First-principles data

Formula & Space group & System & Method & Remark & Result \\
\hline
lanthanum vanadium oxide (LaV3O9) & C2221, #20 & - & DFT-r2SCAN & - & phonon free energy F_ph(50 K) 72 meV per atom; phonon free energy F_ph(100 K) 69 meV per atom; phonon free energy F_ph(200 K) 57 meV per atom; phonon free energy F_ph(298 K) 37 meV per atom; phonon free energy F_ph(600 K) -58 meV per atom; phonon free energy F_ph(1000 K) -237 meV per atom \\
orthorhombic silicon disulfide & Ibam, #72 & -1.5% equibiaxial strain in (010) & RS-DDH & doubtful: the result may owe much to the strain of another method's geometry & E_onset (α = 10 μm⁻¹) 6.048 eV; optical reflectivity at a wavelength of 589 nm 11.66 %; refractive index at 589 nm 2.037; refractive index at 193 nm 2.647; imaginary refractive index (193 nm) 0.284 \\
thallium copper bromide (TlCuBr5) & C2/c, #15 & - & r²SCAN+rVV10 & - & E above hull 89 meV per atom; cohesive energy of the solid 2.41 eV per atom; ρ_calc 4.95 g cm⁻³; formation energy with SOC -0.413 eV per atom \\
Ti-Ta-Nb compound TiTa6Nb & Amm2, #38 & - & DFT-r2SCAN & - & V/N 17.9 Å³ per atom \\
strontium manganese oxide (Sr7Mn4O12) & P21/c, #14 & - & r²SCAN+U & - & number of electrons in occupied 3d states per Mn atom 5.1; mean energy of the filled manganese 3d states measured from the valence band edge -3.59 eV; number of electrons in occupied 2p states per O atom 5.2; mean energy of the filled oxygen 2p states measured from the valence band edge -2.73 eV \\
BaHAsO4·H2O & Pbca, #61 & - & DFT-HSE06 & - & calculated min. direct gap 6.16 eV; calculated band gap including spin-orbit coupling 6.16 eV \\
tungsten iron boride (WFe2B4) & Immm, #71 & - & DFT-r2SCAN & - & μ_0M (r2SCAN) 0.00 T \\
Ti-Pd-Zn compound TiPd2Zn3 & P4mm, #99 & - & DFT-r2SCAN & - & V/N 14.5 Å³ per atom \\
Pd4Ni & R-3m & spins alternating (11-20) planes & DFT-r2SCAN & - & density of states within about 0.4 eV of the Fermi energy 1.180 states/eV per atom; max. atomic spin moment m_s 1.108 μB; relative energy E_rel (FM-initialized state taken as zero) 111.4 meV per Ni atom \\
orthorhombic potassium aluminate & - & -0.8% equibiaxial strain in (001) & DFT-PBEsol & - & total energy per atom referenced to zero strain 0.558 meV per atom; ⟨σ_∥⟩ (tension positive) -0.791 GPa \\
C15H17NO3 & P21 & - & r²SCAN+rVV10 shifted to the HSE06 gap & - & direct-transition absorption onset at α = 1 × 10⁴ cm⁻¹ 5.31 eV; calculated offset of the absorption onset above the band gap 0.01 eV; direct-transition absorption onset at α = 10 × 10⁴ cm⁻¹ 5.49 eV; linear absorption coefficient (direct transitions, 589 nm) 0.00 per μm; maximum theoretical PV efficiency for a 0.5-micrometer-thick absorber (direct absorption only) 0.0 % \\
AgIn3P2Te2 & P-4m2, #115 & Ni incorporated on the In sublattice (NiIn), Wyckoff position 1d (0, 0, 0.5) & r²SCAN+rVV10 with HSE06 band edges & further charges may be stable & no. of unpaired e⁻ (charge -1) 2; no. of unpaired e⁻ (charge -2) 1 \\